Computed values

compound; symmetry; case; functional; zero-frequency electronic refractive index n(0) within DMFT
MnPtO4; No. 14; double counting: following, bands: pbesol, kelvin: 600, wavelength: 633; PBEsol+DMFT at 600 K with no U on the anions, paramagnetic, at long wavelengths; 3.04
ilmenite-type manganese metastannate; -; u: 10.0, double counting: following, bands: r2scan, kelvin: 600, wavelength: 633; r2SCAN+DMFT at 600 K with U = 10 eV and no U on the anions, paramagnetic, at long wavelengths; 2.05